copper / rev-vdW-DF2 / cell volume V 46.07 Å³ / number of atoms in the cell 4
AlVW2O8 (aluminum vanadium tungsten oxide) in P2/c, #13 / r2SCAN+U / unit cell volume 249.8 Å³ / number of formula units Z 2
CdAc2O4 (cadmium actinium oxide) in Fmmm, #69 / SG4 / unit-cell volume (28 atoms) 462.4 Å³
CuInSeS in I2_12_12_1, #24 / r2SCAN meta-GGA / volume of the conventional unit cell (Z = 4) 364.8 Å³ / volume per atom 22.80 Å³
BaPb4Se5 (barium lead selenide) in Immm, #71 / HSE06 hybrid DFT / unit cell volume (Z = 2) 614.7 Å³ / volume per atom 30.73 Å³
SrRhAs in P63/mmc / rSCAN / volume of the unit cell 139.4 Å³ / number of atoms in the cell 6
AlB3P4 in P-43m, #215 / DFT-LDA / volume of the unit cell (Z = 1) 107.8 Å³
Ni2InO4 (nickel indium oxide) in Fd-3m, #227 / r2SCAN+U / conventional cell volume (Z = 8) 619.9 Å³